formula, space group, method, remark, result
SnHgAg2TeSe3, "Cm, monoclinic", optB86b-vdW, -, cell volume 470.9 Å³; number of atoms in the cell 16
CsPtAg, P4/mmm, DFT (r2SCAN), -, cell volume V (3 atoms) 114.4 Å³
BeIr3RuSi2, "Pnma, orthorhombic", DFT (r2SCAN), -, unit-cell volume (28 atoms) 349.2 Å³; volume per atom 12.47 Å³
Re2Zr4N, "Fd-3m, cubic", DFT (r2SCAN), -, cell volume V (Z = 16) 1916 Å³; volume per atom 17.11 Å³
tantalum arsenide, "Pnma, orthorhombic", DFT (r2SCAN), -, unit cell volume (Z = 4) 142.6 Å³; volume per atom 17.82 Å³
arsenopyrite-type RuSbS, -, DFT (r2SCAN), -, unit cell volume (12 atoms) 222.0 Å³
InGaS2Te, Cc, DFT (r2SCAN), -, unit-cell volume 578.0 Å³; number of atoms in the cell 20
ScSnF5·H2O, "Cm, monoclinic", r2SCAN+rVV10, -, cell volume V 275.4 Å³; number of formula units Z 2
CuIr, "C2/m, monoclinic", PET-OMat-S (machine-learned potential), -, volume of the conventional unit cell 161.0 Å³; number of atoms in the cell 12; volume per atom 13.41 Å³
ScSb3SeTe5, "Cm, monoclinic", MACE-MPA-0+D3(BJ) (machine-learned potential), doubtful: it relaxed to a cell whose proportions differ from the given one's by over 8%, volume of the conventional unit cell (20 atoms) 567.3 Å³
GdIn15Ge8Te48, P1, r2SCAN+rVV10, -, cell volume (72 atoms) 2321 Å³
AlKPH, "P6_3mc, hexagonal", PET-OMat-S (machine-learned potential), -, volume of the unit cell 165.4 Å³; number of atoms in the cell 8; volume per atom 20.67 Å³
ZnMgO2, "P3m1, trigonal", revPBE, -, unit cell volume 50.69 Å³; number of formula units Z 1
Cs2Ca2SbBi, "P4mm, tetragonal", HISS+SOC, -, volume of the unit cell 267.4 Å³; number of formula units Z 1; volume per atom 44.56 Å³
AuInO2, R-3m, WC, -, unit cell volume (hexagonal axes) 178.7 Å³; number of formula units Z 3
GaNi5Ca3, "C2/c, monoclinic", DFT (r2SCAN), -, unit-cell volume (36 atoms) 564.5 Å³
wolframite-type scandium tantalate, -, DFT-PBE, -, conventional cell volume 143.6 Å³; number of atoms in the cell 12
Si2CN4, "Aea2, orthorhombic", PET-OMAD-S (machine-learned potential), -, unit cell volume 374.6 Å³; number of formula units Z 4; volume per atom 13.38 Å³
thortveitite-type indium germanate, "C2/m, monoclinic", PET-OMat-S (machine-learned potential), -, unit-cell volume (Z = 2) 296.8 Å³; volume per atom 13.49 Å³
Cd2Pt4YCa3, "C2, monoclinic", hybrid DFT (HSE06), -, volume of the conventional unit cell 446.8 Å³; number of atoms in the cell 20
weberite-type TaLa3O7, -, r2SCANh, -, volume of the conventional unit cell (Z = 4) 657.4 Å³; volume per atom 14.94 Å³
rhombohedral GeSe, R3m, rSCAN, doubtful: it relaxed to a cell whose proportions differ from the given one's by over 8%, volume of the unit cell (hexagonal axes) 141.2 Å³; number of atoms in the cell 6
PdHf4, "I4/mmm, tetragonal", DFT-PBEsol, -, unit cell volume 198.5 Å³; number of atoms in the cell 10
SnSiGe5C, "Pm, monoclinic", DFT-PBEsol, -, unit cell volume (8 atoms) 163.5 Å³